Computed values

| crystal | space group | theory | result |
|---|---|---|---|
| ordered RuGa0.5Al0.5 | Fm-3m | r2SCAN | plasma energy 7.23 eV; Fermi-surface rms average of vF 5.69 ×10⁵ m/s; resistivity–mean free path product (ρλ) 5.96 ×10⁻¹⁶ Ω m² |
| TlS | R-3m | r2SCAN+rVV10 | plasma energy 1.17 eV; Fermi-surface rms average of vF 4.32 ×10⁵ m/s; resistivity–mean free path product (ρλ) 167 ×10⁻¹⁶ Ω m²; minimum plasma frequency 0.85 eV; plasma frequency along the direction where it is highest 1.63 eV; ρ × λ (best axis) 89.6 ×10⁻¹⁶ Ω m² |
| NaAg2IrCl8 | P2/m | r2SCAN+rVV10 | plasma energy 0.80 eV; Fermi-surface rms average of vF 1.05 ×10⁵ m/s; resistivity–mean free path product (ρλ) 90.6 ×10⁻¹⁶ Ω m²; minimum plasma frequency 0.74 eV; plasma frequency along the direction where it is highest 0.91 eV; ρ × λ (best axis) 70.4 ×10⁻¹⁶ Ω m² |
| SrZn3Al4 | P4/mmm | r2SCAN | plasma energy 5.57 eV; Fermi-surface rms average of vF 9.36 ×10⁵ m/s; resistivity–mean free path product (ρλ) 15.7 ×10⁻¹⁶ Ω m²; minimum plasma frequency 3.37 eV; plasma frequency along the direction where it is highest 6.39 eV; ρ × λ (best axis) 12.1 ×10⁻¹⁶ Ω m² |
| LaAu2Zn | Cmcm | r2SCAN | plasma energy 4.25 eV; Fermi-surface rms average of vF 4.82 ×10⁵ m/s; resistivity–mean free path product (ρλ) 14.2 ×10⁻¹⁶ Ω m²; minimum plasma frequency 3.99 eV; plasma frequency along the direction where it is highest 4.49 eV; ρ × λ (best axis) 12.8 ×10⁻¹⁶ Ω m² |
| TiW2Ir9 | P4/mmm | r2SCAN | plasma energy 5.03 eV; Fermi-surface rms average of vF 6.07 ×10⁵ m/s; resistivity–mean free path product (ρλ) 12.5 ×10⁻¹⁶ Ω m²; minimum plasma frequency 4.45 eV; plasma frequency along the direction where it is highest 5.30 eV; ρ × λ (best axis) 11.4 ×10⁻¹⁶ Ω m² |
| Mo11Cr5 | Pm | r2SCAN | plasma energy 3.70 eV; Fermi-surface rms average of vF 4.65 ×10⁵ m/s; resistivity–mean free path product (ρλ) 18.2 ×10⁻¹⁶ Ω m²; minimum plasma frequency 3.68 eV; plasma frequency along the direction where it is highest 3.72 eV; ρ × λ (best axis) 18.0 ×10⁻¹⁶ Ω m² |
| ZrTaFeRu | P4mm | r2SCAN | plasma energy 4.14 eV; Fermi-surface rms average of vF 4.69 ×10⁵ m/s; resistivity–mean free path product (ρλ) 14.4 ×10⁻¹⁶ Ω m²; minimum plasma frequency 4.09 eV; plasma frequency along the direction where it is highest 4.16 eV; ρ × λ (best axis) 13.9 ×10⁻¹⁶ Ω m² |
| ScPdPtCu | I-4m2 | r2SCAN | plasma energy 4.98 eV; Fermi-surface rms average of vF 7.19 ×10⁵ m/s; resistivity–mean free path product (ρλ) 14.6 ×10⁻¹⁶ Ω m²; minimum plasma frequency 4.52 eV; plasma frequency along the direction where it is highest 5.80 eV; ρ × λ (best axis) 10.7 ×10⁻¹⁶ Ω m² |
| FeNi14Rh | Amm2 | r2SCAN | plasma energy 5.08 eV; Fermi-surface rms average of vF 3.28 ×10⁵ m/s; resistivity–mean free path product (ρλ) 8.84 ×10⁻¹⁶ Ω m²; minimum plasma frequency 4.67 eV; plasma frequency along the direction where it is highest 5.34 eV; ρ × λ (best axis) 7.78 ×10⁻¹⁶ Ω m² |
| Zr3Cu4Sn6 | I4/mmm | r2SCAN | plasma energy 3.23 eV; Fermi-surface rms average of vF 5.61 ×10⁵ m/s; resistivity–mean free path product (ρλ) 27.9 ×10⁻¹⁶ Ω m²; minimum plasma frequency 2.13 eV; plasma frequency along the direction where it is highest 3.65 eV; ρ × λ (best axis) 22.2 ×10⁻¹⁶ Ω m² |
| HfAlSi | Cmcm | r2SCAN | plasma energy 4.84 eV; Fermi-surface rms average of vF 5.86 ×10⁵ m/s; resistivity–mean free path product (ρλ) 13.7 ×10⁻¹⁶ Ω m²; minimum plasma frequency 4.32 eV; plasma frequency along the direction where it is highest 5.45 eV; ρ × λ (best axis) 11.7 ×10⁻¹⁶ Ω m² |